Computed values

tetragonal ordered Hf0.75Zr0.25O2 (I-42m) by SevenNet-0 (machine-learned potential) -> volume of the conventional unit cell (24 atoms) 273.5 Å³
HfMo2Se8 (P-3m1) by r2SCAN+D3(BJ) -> unit-cell volume (11 atoms) 311.5 Å³
α-Ti (P63/mmc) by r²SCAN -> volume of the conventional unit cell 34.61 Å³, number of atoms in the cell 2
orthorhombic AuBa (Pnma) by GGA-PBE -> conventional cell volume 273.6 Å³, number of formula units Z 4
PrNbO4 (C2/c) by r2SCAN+rVV10 -> unit-cell volume (Z = 4) 324.5 Å³
monoclinic PtNbS2Se2 (Pm) by rev-vdW-DF2 -> unit cell volume (Z = 1) 122.3 Å³
orthorhombic AuTa2 (Fmmm) by PET-OMat-S (machine-learned potential) -> cell volume (Z = 4) 215.2 Å³
C14 Mn2Ti by BLYP -> unit cell volume 156.4 Å³, number of formula units Z 4
monoclinic AgFeO4Se (P21/c) by r2SCAN+U+rVV10 -> unit-cell volume 348.9 Å³, number of formula units Z 4, volume per atom 12.46 Å³
tetragonal NbTaK2O6 (P4mm) by SevenNet-0+D3(BJ) (machine-learned potential) -> unit cell volume 130.9 Å³, number of formula units Z 1
rock-salt ZnS by LDA -> unit-cell volume (8 atoms) 122.5 Å³
tetragonal SnHgCs2Te4 (I-42m) by r2SCAN+rVV10 -> conventional cell volume (Z = 2) 620.6 Å³
rhombohedral Cu3NaS2 (R-3m) by optB88-vdW -> unit-cell volume (hexagonal axes) 303.7 Å³, number of formula units Z 3
body-centered cubic K by PET-OMat-S (machine-learned potential) -> conventional cell volume 145.7 Å³, number of atoms in the cell 2
trigonal VZrSb (P-3m1) by r²SCAN -> conventional cell volume 116.9 Å³, number of formula units Z 2, volume per atom 19.48 Å³
C14 HfAl2 (P63/mmc) by r²SCAN -> unit cell volume (12 atoms) 205.0 Å³
orthorhombic GaHg2AgSe2S2 (Fmm2) by PET-OMAD-S (machine-learned potential) -> cell volume V 790.8 Å³, number of atoms in the cell 32
orthorhombic Al3Ni (Pnma) by r²SCAN -> unit cell volume 229.1 Å³, number of atoms in the cell 16
triclinic C14H12ClN3OS (P-1) by r2SCAN+rVV10 -> unit cell volume (Z = 2) 641.9 Å³
orthorhombic PdBa2O4 (Cmmm) by LDA -> unit cell volume (14 atoms) 261.3 Å³, volume per atom 18.67 Å³
Th3RuAsO5 (P4/nmm) by r²SCAN -> cell volume V (Z = 2) 312.0 Å³, volume per atom 15.60 Å³
tetragonal HgSrF4 (P4/mmm) by r²SCAN -> volume of the unit cell (6 atoms) 91.66 Å³, volume per atom 15.28 Å³
rhombohedral AlKSbH (R3m) by PET-MAD-S 1.6 (machine-learned potential) -> unit cell volume (hexagonal axes) 313.0 Å³, number of formula units Z 3
tetragonal ordered Mg0.5Cd0.5Se (P-4m2) by HSE06+D3 -> unit cell volume 105.6 Å³, number of atoms in the cell 4
cubic SnAlPd (F-43m) by PET-OMat-S (machine-learned potential) -> cell volume 242.3 Å³, number of formula units Z 4, volume per atom 20.19 Å³
BeBP3 (I41md) by r²SCAN -> cell volume V 278.6 Å³, number of formula units Z 4
low cristobalite (SiO2) by GGA-PBEsol -> conventional cell volume (Z = 4) 177.0 Å³, volume per atom 14.75 Å³
IrSb3 (Im-3) by r2SCAN-L -> unit cell volume (32 atoms) 820.2 Å³
trigonal Al2Cu3FeHf2 (P3m1) by r²SCAN -> cell volume 118.6 Å³, number of atoms in the cell 8
MnO (P42/mmc) by MACE-MPA-0 (machine-learned potential) (remark: not the ground state) -> unit-cell volume (Z = 2) 54.50 Å³, volume per atom 13.63 Å³
orthorhombic Ni3Si2 (Cmcm) by r²SCAN -> unit cell volume (Z = 16) 889.6 Å³
tetragonal BaLi2As2 (I4/mmm) by r²SCAN -> volume of the conventional unit cell 222.8 Å³, number of formula units Z 2, volume per atom 22.28 Å³